Simulation summary

Compound & Method & Remark & Calculated optical gap E_opt from Tauc extrapolation [eV] & Refractive index (633 nm) \\
\hline
amorphous Hf17.5Al14.6La4.4O63.5 & r²SCAN with HSE06's shift & a learned potential made the glass & 5.756 & 1.933 \\
amorphous Si53Al33Mg14 oxide & r²SCAN with HSE06's shift & a learned potential made the glass & 6.309 & 1.566 \\